Computed values

Formula & Space group & Theory & Result & lab value \\
\hline
CsAs3O8 & C2/c & HSE06 hybrid DFT & calculated band gap 4.69 eV & - \\
rocksalt cadmium(II) telluride & Fm-3m & r2SCAN meta-GGA & lattice constant a 6.084 Å; density 7.078 g/cm³; mean distance to the nearest neighbour 3.042 Å; mean distance from Cd to its 6 nearest neighbours 3.042 Å & CdTe (cubic, F-43m): density = 5.857 g/cm³ (298 K, X-ray cell volume) \\